| compound | space group | theory | magnetization M [μ_B/atom] |
|---|---|---|---|
| Mn2IrSi | F-43m | r2SCAN | 1.96 |